* KAuF4 [P4/mcc]: r2SCAN unit cell volume 216.4 Å³, number of formula units Z 2
* RbCuCrTe2 [I-4m2]: r2SCAN unit cell volume (Z = 2) 286.8 Å³
* rutile-type MgH2: PET-MAD-S 1.6 (machine-learned potential) unit cell volume 59.97 Å³, number of formula units Z 2
* Gd3ScO [Pm-3m]: HISS (remark: not the ground state) unit cell volume (Z = 1) 123.7 Å³
* triclinic CaMn2NbO6 [P1, No. 1]: r2SCAN unit cell volume 118.4 Å³, number of formula units Z 1
* trigonal InBNSb [P3m1, No. 156]: PET-OMAD-S (machine-learned potential) unit cell volume 68.16 Å³, number of formula units Z 1, volume per atom 17.04 Å³
* monoclinic AlInB2PAs3 [Cm, No. 8]: MACE-MPA-0+D3(BJ) (machine-learned potential) unit cell volume (16 atoms) 295.1 Å³, volume per atom 18.45 Å³
* hexagonal YRh6Sb4 [P-6m2, No. 187]: r2SCAN unit cell volume 198.7 Å³, number of atoms in the cell 11
* rhombohedral Hf2AsTe2 [R-3m, No. 166]: optB86b-vdW unit cell volume (hexagonal axes) 381.4 Å³, number of atoms in the cell 15
* trigonal Hg2Zn4Se5Te [P3m1, No. 156]: r2SCAN unit cell volume (Z = 1) 310.2 Å³
* ScGa2AlN4 [P-42m]: PET-OMat-S (machine-learned potential) unit cell volume 97.62 Å³, number of formula units Z 1
* trigonal Y9Al3S2O [P-3m1, No. 164]: vdW-DF2 unit cell volume (Z = 1) 394.1 Å³
* rhombohedral In6ReO12 [R-3, No. 148]: HSE06 unit cell volume (hexagonal axes, Z = 3) 698.2 Å³
* orthorhombic Mg2GaAsN4 [Pmn21, No. 31]: LDA unit cell volume (Z = 2) 187.5 Å³
* rhombohedral Ag2Cd [R-3m, No. 166]: r2SCAN unit cell volume (hexagonal axes) 164.6 Å³, number of formula units Z 3
* AlIn2Ga3As6 [P31m]: SCAN unit cell volume 293.9 Å³, number of atoms in the cell 12, volume per atom 24.49 Å³
* hexagonal YPt2B [P6222, No. 180]: r2SCAN unit cell volume (Z = 3) 195.4 Å³
* Fe4W2O9 [Cc]: r²SCAN+U unit cell volume (Z = 4) 673.2 Å³
* hexagonal LuNbN2 [P63/mmc, No. 194]: HISS unit cell volume (Z = 2) 91.82 Å³
* hexagonal PbICl [P-62m, No. 189]: r²SCAN+rVV10 unit cell volume (9 atoms) 266.6 Å³
* trigonal AgNiSn2 [P-3m1, No. 164]: PET-OMat-S (machine-learned potential) unit cell volume (4 atoms) 81.78 Å³, volume per atom 20.45 Å³
* hexagonal ZnSnN2 [P-6m2, No. 187]: PBE+D3(BJ) unit cell volume 59.57 Å³, number of formula units Z 1
* K3AsP2 [C2/c]: PET-MAD-S 1.6 (machine-learned potential) unit cell volume 793.7 Å³, number of formula units Z 4
* trigonal LiGeP [P3m1, No. 156]: r2SCAN unit cell volume 56.90 Å³, number of atoms in the cell 3